Computed values

triclinic GeTeSe (space group P1, #1) by r²SCAN+rVV10 → hull distance 72 meV per atom, cohesive energy 3.19 eV/atom, calculated density 4.99 g/cm^3, energy of formation including the spin-orbit interaction -0.101 eV/atom [measured: GeTeSe (α): density = 5.6 g/cm³]
Na2MgHfSe4 (space group P2/m) by r2SCAN → Bader volume averaged over Na sites 9.4 Å^3, Bader volume averaged over Mg sites 6.1 Å^3, Bader volume averaged over Hf sites 13.3 Å^3, Bader volume averaged over Se sites 36.2 Å^3
BaLa2Te4 (space group I-42d) by r²SCAN+rVV10 → volume 34.3 Å3/atom
orthorhombic Sn4AuPtMg2Ba4 (space group Imm2, #44) by HSE12s → DOS near E_F (about ±0.4 eV) 0.624 states/eV per atom
U(PO4)F2 (space group Pmmn) by r²SCAN+rVV10 → hull distance 0.0 meV per atom, cohesive energy 5.95 eV/atom, calculated density 4.55 g/cm^3, energy of formation including the spin-orbit interaction -3.134 eV/atom
orthorhombic Si13C (space group Imm2, #44) by MACE-MPA-0 (machine-learned potential) → volume 18.9 Å3/atom
monoclinic Ta2BiY2LaO12 (space group P2/c, #13) by r2SCAN → volume 13.1 Å3/atom
orthorhombic NiCuSbS4 (space group Imma, #74) by r2SCAN → 5p orbital population per Sb atom (occupied states) 2.4, 3p orbital population per S atom (occupied states) 4.7, occupied S 3p band center relative to the valence band maximum -3.65 eV
Ti2NbTe2 (space group I4/mmm) by rVV10 → elastic tensor component C33 59.44 GPa, elastic tensor component C44 14.56 GPa, Hill-averaged Poisson ratio 0.266
tetragonal AgPt6Rh (space group P4/mmm, #123) by r2SCAN → log-log slope of magnetic moment versus volume 2.36, B 238 GPa
monoclinic thallium(I) tellurite (space group P2_1/c, #14), vacancy on the oxygen sublattice, crystallographic site 4e, x/a = 0.41, y/b = 0.7, z/c = 0.3 by HSE06 (remark: further charges may be stable) → charge-state transition level (2+/0) referenced to the VBM 1.63 eV, charge-state transition level (2+/0) under the CBM 1.46 eV
tetragonal Ga2GeTe (space group I-42d, #122) by G0W0 from r²SCAN (with r²SCAN's spin-orbit coupling added) → theoretical minimum direct band gap (G0W0+SOC) 0.90 eV, theoretical G0W0+SOC direct–fundamental gap difference 0.00 eV
orthorhombic perovskite neodymium gallium oxide by harmonic phonons in HSE06 (as a correction to r²SCAN's) → average phonon frequency (HSE06) 329 1/cm, E_ZPE from HSE06 phonons 61.1 meV per atom, phonon ω_min over cell-doubling q (HSE06, < 0 if imaginary) 70 1/cm, maximum phonon frequency (HSE06) 698 1/cm, HSE06-calculated single-axis √⟨u²⟩ of O at T = 0 K 0.0543 Å, HSE06 mean force constant of O 186 N/m
monoclinic PaK3Ge2Se6 (space group C2/m, #12) by r²SCAN+rVV10 shifted to the HSE06 gap → theoretical absorption onset relative to the band gap 0.47 eV, direct absorption onset at α = 10 μm⁻¹ 2.96 eV, direct absorption coefficient at 589 nm 0.00 per μm, ideal solar cell efficiency η (thickness L = 0.5 μm, direct absorption) 9.4 %
La2NiTiO6 (space group P21/c), neutral La vacancy, La-rich by r²SCAN+U → change in net magnetic moment 3 μ_B
Ga3SiCN3 (space group Pmn21) by r2SCAN → modulus of rigidity 133 GPa, Young's modulus (Y) 328 GPa
MnCr2S4 (space group C2/m) by r2SCAN → magnitude of C_Q(Cr) 2.78 MHz, highest NQR transition frequency for Cr 1.40 MHz
orthorhombic TiHf2 (space group Pnma, #62) by r2SCAN → Re ε_r at 633 nm wavelength -0.41, absorptive part ε_2 of the complex permittivity for 633 nm light 27
rhombohedral Bi3AsTe6 (space group R3m, #160), As_Bi–Bi_As double antisite, charge: 0 by r²SCAN+rVV10 → energy required to interchange two atoms on nearby lattice sites -0.21 eV
Ca2Cu3ZnGe4 (space group P-4m2) by r2SCAN → ⟨q_Bader⟩(Ca) 1.41 e, ⟨q_Bader⟩(Cu) -0.29 e, ⟨q_Bader⟩(Zn) 0.12 e, ⟨q_Bader⟩(Ge) -0.52 e
orthorhombic AlZnAg2Ba (space group Imm2, #44) by r2SCAN → electric field gradient V_zz at Ba -1.63 ×10²¹ V/m², EFG asymmetry parameter η at the Ba site 0.99, magnitude of C_Q(Ba) 9.28 MHz, highest NQR transition frequency for Ba 5.34 MHz, electric field gradient V_zz at Zn 2.94 ×10²¹ V/m², EFG asymmetry parameter η at the Zn site 0.48
rhombohedral HfIn3Na3S8 (space group R-3m, #166) by r2SCAN → electric field gradient V_zz at Na -0.32 ×10²¹ V/m², EFG asymmetry parameter η at the Na site 1, magnitude of C_Q(Na) 0.813 MHz, highest NQR transition frequency for Na 0.469 MHz, electric field gradient V_zz at In -1.98 ×10²¹ V/m², EFG asymmetry parameter η at the In site 0.00
cubic TiC(100) contact on cubic K2PdCl6(100) by r²SCAN+rVV10 with HSE06 band edges (remark: this method failed a lab check: a barrier's change between two metals on one substrate) → n-type Schottky barrier 0.29 eV, p-type Schottky barrier 1.85 eV
NZP-type SrTi4P6O24, for T = 300 K by r2SCAN → median MFP of heat-carrying phonons 1.7 nm, median phonon group velocity (heat-carrying modes) 2.0 km/s, median phonon scattering time for heat-carrying modes 0.94 ps